{"compound": "Au3CuCl4", "space_group": "I-42m", "method": "PET-OMat-S (machine-learned potential)", "lowest optical phonon at the zone centre (negative if imaginary) [cm⁻¹]": -80.46}
{"compound": "BaMgHg2Al2", "space_group": "P-3m1", "system": "constrained to the BaMgAu2Al2 lattice", "method": "hybrid DFT (HSE06)", "lowest optical phonon at the zone centre (negative if imaginary) [cm⁻¹]": 44.66}
{"compound": "Hf2PbN", "space_group": "P63/mmc", "method": "DFT (r2SCAN)", "lowest optical phonon at the zone centre (negative if imaginary) [cm⁻¹]": 43.15}
{"compound": "CdSnSiO5", "space_group": "C2/c", "system": "at 8 gigapascals", "method": "hybrid DFT (HSE06)", "lowest optical phonon at the zone centre (negative if imaginary) [cm⁻¹]": 24.26}
{"compound": "Al6P5As", "space_group": "C222", "system": "ε_[010] = +2.4%, uniaxial", "method": "DFT (r2SCAN)", "lowest optical phonon at the zone centre (negative if imaginary) [cm⁻¹]": 121.9, "mean lattice thermal conductivity at 300 K [W/(m K)]": 49.83, "mean lattice thermal conductivity at 300 K with a single isotope of each element [W/(m K)]": 49.83}
{"compound": "InGa3As2Sb2", "space_group": "Pmm2", "method": "PET-OMat-S (machine-learned potential)", "lowest optical phonon at the zone centre (negative if imaginary) [cm⁻¹]": 50.40}
{"compound": "YNiAuZn", "space_group": "R3m", "system": "+2.25% biaxial strain in the (0001) plane, other dimensions held", "method": "hybrid DFT (HSE06)", "lowest optical phonon at the zone centre (negative if imaginary) [cm⁻¹]": 82.19}
{"compound": "NbNiCu", "space_group": "I4mm", "method": "MACE-MPA-0 (machine-learned potential)", "lowest optical phonon at the zone centre (negative if imaginary) [cm⁻¹]": 171.7}
{"compound": "V2Pb", "space_group": "I4/mmm", "system": "constrained to the Ta2Pb lattice", "method": "DFT (r2SCAN)", "lowest optical phonon at the zone centre (negative if imaginary) [cm⁻¹]": 73.15}
{"compound": "MnPd2PtNi4", "space_group": "P4/mmm", "method": "MACE-MPA-0 (machine-learned potential)", "lowest optical phonon at the zone centre (negative if imaginary) [cm⁻¹]": 105.0}
{"compound": "AlSCl", "space_group": "P3m1", "system": "ε_[1-100] = +0.5%, uniaxial", "method": "r²SCAN+D3(BJ)", "lowest optical phonon at the zone centre (negative if imaginary) [cm⁻¹]": 79.50}
{"compound": "zincblende ZnS", "system": "+6.75% shear deformation between [110] and [001]", "method": "r²SCAN+D3(BJ)-ATM", "lowest optical phonon at the zone centre (negative if imaginary) [cm⁻¹]": 271.1, "mean electronic relative permittivity": 5.466, "long-wavelength refractive index (mean over directions)": 2.338, "lab value": "unstrained ZnS (cubic, F-43m): refractive index 2.35 (at 633 nm, bulk); unstrained ZnS (zincblende, F-43m): electronic permittivity 5"}
{"compound": "GaAl3N4", "space_group": "R-3m", "system": "+0.75% uniaxial strain along [1-100]", "method": "DFT-PBEsol", "lowest optical phonon at the zone centre (negative if imaginary) [cm⁻¹]": 145.2, "mean lattice thermal conductivity at 300 K [W/(m K)]": 17.86, "lattice thermal conductivity across the c axis at 300 K [W/(m K)]": 21.43, "lattice thermal conductivity along the c axis at 300 K [W/(m K)]": 10.73, "mean lattice thermal conductivity at 300 K with a single isotope of each element [W/(m K)]": 17.96}
{"compound": "Zr6FeIn2", "space_group": "P-62m", "method": "SevenNet-l3i5 (machine-learned potential)", "lowest optical phonon at the zone centre (negative if imaginary) [cm⁻¹]": 57.73}
{"compound": "Hf2PdAg", "space_group": "P4/mmm", "method": "MACE-MPA-0 (machine-learned potential)", "lowest optical phonon at the zone centre (negative if imaginary) [cm⁻¹]": 65.06}
{"compound": "MnFe2", "space_group": "Cmcm", "method": "PET-OMat-S (machine-learned potential)", "lowest optical phonon at the zone centre (negative if imaginary) [cm⁻¹]": 152.9}
{"compound": "FeAuF6", "space_group": "R-3", "method": "hybrid DFT (HSE06)", "lowest optical phonon at the zone centre (negative if imaginary) [cm⁻¹]": 87.52}
{"compound": "HgCd4SeTe4", "space_group": "R3m", "system": "biaxial ε∥ = +0.75%, (0001) plane", "method": "SevenNet-l3i5 (machine-learned potential)", "lowest optical phonon at the zone centre (negative if imaginary) [cm⁻¹]": 18.30}
{"compound": "Hf2ZrS4Se2", "space_group": "Cm", "method": "HSE06+D3(BJ)", "lowest optical phonon at the zone centre (negative if imaginary) [cm⁻¹]": 60.28}
{"compound": "B4P2AsSb", "space_group": "P3m1", "method": "DFT-PBEsol", "lowest optical phonon at the zone centre (negative if imaginary) [cm⁻¹]": 94.81}
{"compound": "BiSeBr", "space_group": "P21/m", "method": "DFT (LDA)", "lowest optical phonon at the zone centre (negative if imaginary) [cm⁻¹]": 29.04}
{"compound": "MnFe2In", "space_group": "P4/mmm", "method": "DFT (LDA)", "lowest optical phonon at the zone centre (negative if imaginary) [cm⁻¹]": 132.3}
{"compound": "In6N5As", "space_group": "P31m", "method": "DFT-PBEsol", "lowest optical phonon at the zone centre (negative if imaginary) [cm⁻¹]": 69.89}
{"compound": "ordered Ca0.75Sr0.25O", "space_group": "Cmmm", "method": "DFT (r2SCAN)", "lowest optical phonon at the zone centre (negative if imaginary) [cm⁻¹]": 144.3, "mean lattice thermal conductivity at 300 K [W/(m K)]": 10.76, "mean lattice thermal conductivity at 300 K with a single isotope of each element [W/(m K)]": 10.86}